Task: estimate the r2SCAN+rVV10 result for BaAl2Se2S2 in Cccm (at 600 K).
Answer: lattice thermal conductivity (κ<sub>l</sub>) along [100] 2.0 W/(m·K), b-axis lattice thermal conductivity 1.2 W/(m·K) and c-axis lattice thermal conductivity 0.94 W/(m·K)

Task: estimate the r2SCAN meta-GGA result for Li<sub>2</sub>Ag<sub>2</sub>TiS<sub>4</sub> in No. 121 (T/K = 300).
Answer: lattice thermal conductivity (κ<sub>l</sub>) along [100] 1.7 W/(m·K), b-axis lattice thermal conductivity 1.7 W/(m·K) and c-axis lattice thermal conductivity 1.4 W/(m·K)

Task: estimate the r2SCAN+U result for V<sub>2</sub>OF<sub>5</sub> in No. 1 (T/K = 600).
Answer: lattice thermal conductivity κ<sub>L</sub> 3.4 W/(m·K), lattice thermal conductivity without isotope scattering 3.4 W/(m·K), lattice thermal conductivity κ<sub>L</sub> for 100 nm grains 3.1 W/(m·K), phonon thermal diffusivity 1.1 mm²/s, C<sub>V</sub>/V 3.11 MJ/(m³ K) and heat-capacity-weighted anharmonic phonon linewidth as a percentage of frequency 5.1

Task: estimate the r2SCAN meta-GGA result for Ba<sub>2</sub>ScIrO<sub>6</sub> in No. 225 (T/K = 300).
Answer: lattice thermal conductivity κ<sub>L</sub> 9.0 W/(m·K), lattice thermal conductivity without isotope scattering 9.1 W/(m·K), lattice thermal conductivity κ<sub>L</sub> for 100 nm grains 5.5 W/(m·K), phonon thermal diffusivity 3.6 mm²/s, C<sub>V</sub>/V 2.52 MJ/(m³ K) and heat-capacity-weighted anharmonic phonon linewidth as a percentage of frequency 1.8

Q: What does r2SCAN meta-GGA give for ScGaO3 in C2/c (at 600 K)?
A: The lattice thermal conductivity (κ<sub>l</sub>) along [100] is 5.9 W/(m·K), the b-axis lattice thermal conductivity is 6.6 W/(m·K) and the c-axis lattice thermal conductivity is 8.8 W/(m·K).

Q: What does r2SCAN meta-GGA give for chalcopyrite CuBSe<sub>2</sub> in No. 122 (T/K = 300)?
A: The lattice thermal conductivity κ<sub>L</sub> is 7.3 W/(m·K), the lattice thermal conductivity without isotope scattering is 7.5 W/(m·K), the lattice thermal conductivity κ<sub>L</sub> for 100 nm grains is 3.7 W/(m·K), the phonon thermal diffusivity is 3.5 mm²/s, the C<sub>V</sub>/V is 2.09 MJ/(m³ K) and the heat-capacity-weighted anharmonic phonon linewidth as a percentage of frequency is 1.4.

Q: What does r2SCAN meta-GGA give for BaGa2O3S in Imm2 (at 300 K)?
A: The lattice thermal conductivity κ<sub>L</sub> is 1.7 W/(m·K), the lattice thermal conductivity without isotope scattering is 1.7 W/(m·K), the lattice thermal conductivity κ<sub>L</sub> for 100 nm grains is 1.4 W/(m·K), the phonon thermal diffusivity is 0.88 mm²/s, the C<sub>V</sub>/V is 1.94 MJ/(m³ K) and the heat-capacity-weighted anharmonic phonon linewidth as a percentage of frequency is 4.2.

Q: What does r2SCAN+rVV10 give for AuSbTe in C2/c (at 600 K)?
A: The lattice thermal conductivity (κ<sub>l</sub>) along [100] is 1.3 W/(m·K), the b-axis lattice thermal conductivity is 0.62 W/(m·K) and the c-axis lattice thermal conductivity is 1.4 W/(m·K).

Task: estimate the r2SCAN meta-GGA result for LaCr<sub>4</sub>Se<sub>8</sub> in No. 166 (T/K = 300) (remark: metallic, and in good metals electrons carry most of the heat; the lattice part leaves out scattering by electrons, so may be too high).
Answer: lattice thermal conductivity (κ<sub>l</sub>) along [100] 3.3 W/(m·K), b-axis lattice thermal conductivity 3.3 W/(m·K) and c-axis lattice thermal conductivity 1.5 W/(m·K)

Q: What does r2SCAN+U+rVV10 give for NiHfCl<sub>6</sub> in No. 163 (T/K = 300)?
A: The lattice thermal conductivity κ<sub>L</sub> is 2.2 W/(m·K), the lattice thermal conductivity without isotope scattering is 2.2 W/(m·K), the lattice thermal conductivity κ<sub>L</sub> for 100 nm grains is 1.7 W/(m·K), the phonon thermal diffusivity is 1.4 mm²/s, the C<sub>V</sub>/V is 1.60 MJ/(m³ K) and the heat-capacity-weighted anharmonic phonon linewidth as a percentage of frequency is 2.3.

Task: estimate the r2SCAN meta-GGA result for Al4SnS7 in Pmn21 (at 300 K).
Answer: lattice thermal conductivity (κ<sub>l</sub>) along [100] 2.8 W/(m·K), b-axis lattice thermal conductivity 3.4 W/(m·K) and c-axis lattice thermal conductivity 4.7 W/(m·K)

Q: What does r2SCAN+rVV10 give for potassium thioantimonite (K<sub>3</sub>SbS<sub>3</sub>) in No. 198 (T/K = 300)?
A: The lattice thermal conductivity κ<sub>L</sub> is 0.51 W/(m·K), the lattice thermal conductivity without isotope scattering is 0.51 W/(m·K), the lattice thermal conductivity κ<sub>L</sub> for 100 nm grains is 0.44 W/(m·K), the phonon thermal diffusivity is 0.38 mm²/s, the C<sub>V</sub>/V is 1.33 MJ/(m³ K) and the heat-capacity-weighted anharmonic phonon linewidth as a percentage of frequency is 4.8.

Q: What does r2SCAN meta-GGA give for CuIn<sub>2</sub>S<sub>4</sub> in No. 82 (T/K = 300) (remark: metallic, and in good metals electrons carry most of the heat; the lattice part leaves out scattering by electrons, so may be too high)?
A: The lattice thermal conductivity κ<sub>L</sub> is 3.7 W/(m·K), the lattice thermal conductivity without isotope scattering is 3.7 W/(m·K), the lattice thermal conductivity κ<sub>L</sub> for 100 nm grains is 2.3 W/(m·K), the phonon thermal diffusivity is 2.3 mm²/s, the C<sub>V</sub>/V is 1.63 MJ/(m³ K) and the heat-capacity-weighted anharmonic phonon linewidth as a percentage of frequency is 1.9.

Q: What does r2SCAN meta-GGA give for K2CdPb in Cmcm (at 300 K)?
A: The lattice thermal conductivity (κ<sub>l</sub>) along [100] is 0.58 W/(m·K), the b-axis lattice thermal conductivity is 0.56 W/(m·K) and the c-axis lattice thermal conductivity is 0.69 W/(m·K).

Q: What does r2SCAN meta-GGA give for KNa<sub>2</sub>BO<sub>3</sub> in No. 59 (T/K = 300)?
A: The lattice thermal conductivity κ<sub>L</sub> is 2.3 W/(m·K), the lattice thermal conductivity without isotope scattering is 2.3 W/(m·K), the lattice thermal conductivity κ<sub>L</sub> for 100 nm grains is 2.0 W/(m·K) and the C<sub>V</sub>/V is 2.34 MJ/(m³ K).

Q: What does r2SCAN meta-GGA give for AlSiCN in P3m1 (at 300 K)?
A: The lattice thermal conductivity (κ<sub>l</sub>) along [100] is 340 W/(m·K), the b-axis lattice thermal conductivity is 340 W/(m·K) and the c-axis lattice thermal conductivity is 230 W/(m·K).

Q: What does r2SCAN meta-GGA give for Ca<sub>11</sub>Fe<sub>2</sub>N<sub>10</sub> in No. 8 (T/K = 300)?
A: The lattice thermal conductivity (κ<sub>l</sub>) along [100] is 3.9 W/(m·K), the b-axis lattice thermal conductivity is 2.6 W/(m·K) and the c-axis lattice thermal conductivity is 2.2 W/(m·K).

Q: What does r2SCAN meta-GGA give for alpha-copper niobate (T/K = 600)?
A: The lattice thermal conductivity (κ<sub>l</sub>) along [100] is 3.2 W/(m·K), the b-axis lattice thermal conductivity is 1.9 W/(m·K) and the c-axis lattice thermal conductivity is 2.0 W/(m·K).

Task: estimate the r2SCAN+rVV10 result for MnPt3O8 in R-3m (at 600 K).
Answer: lattice thermal conductivity κ<sub>L</sub> 36 W/(m·K), lattice thermal conductivity without isotope scattering 36 W/(m·K), lattice thermal conductivity κ<sub>L</sub> for 100 nm grains 20 W/(m·K), phonon thermal diffusivity 11 mm²/s, C<sub>V</sub>/V 3.28 MJ/(m³ K) and heat-capacity-weighted anharmonic phonon linewidth as a percentage of frequency 0.65

Q: What does r2SCAN meta-GGA give for CrON in C2/m (at 300 K)?
A: The lattice thermal conductivity (κ<sub>l</sub>) along [100] is 34 W/(m·K), the b-axis lattice thermal conductivity is 33 W/(m·K) and the c-axis lattice thermal conductivity is 42 W/(m·K).

Task: estimate the r2SCAN+rVV10 result for MgHgSn<sub>2</sub>As<sub>4</sub> in No. 82 (T/K = 600).
Answer: lattice thermal conductivity κ<sub>L</sub> 1.0 W/(m·K), lattice thermal conductivity without isotope scattering 1.0 W/(m·K), lattice thermal conductivity κ<sub>L</sub> for 100 nm grains 0.71 W/(m·K), phonon thermal diffusivity 0.71 mm²/s, C<sub>V</sub>/V 1.47 MJ/(m³ K) and heat-capacity-weighted anharmonic phonon linewidth as a percentage of frequency 4.8

Q: What does r2SCAN+U give for Sr<sub>3</sub>V(BO<sub>3</sub>)<sub>3</sub> in No. 148 (T/K = 600)?
A: The lattice thermal conductivity (κ<sub>l</sub>) along [100] is 1.3 W/(m·K), the b-axis lattice thermal conductivity is 1.3 W/(m·K) and the c-axis lattice thermal conductivity is 1.9 W/(m·K).

Q: What does r2SCAN meta-GGA give for AgSnTeO<sub>6</sub> in No. 15 (T/K = 300)?
A: The lattice thermal conductivity (κ<sub>l</sub>) along [100] is 9.6 W/(m·K), the b-axis lattice thermal conductivity is 8.2 W/(m·K) and the c-axis lattice thermal conductivity is 3.8 W/(m·K).

Task: estimate the r2SCAN meta-GGA result for gallium monoxide (GaO) in No. 92 (T/K = 600).
Answer: lattice thermal conductivity (κ<sub>l</sub>) along [100] 3.7 W/(m·K), b-axis lattice thermal conductivity 3.7 W/(m·K) and c-axis lattice thermal conductivity 5.1 W/(m·K)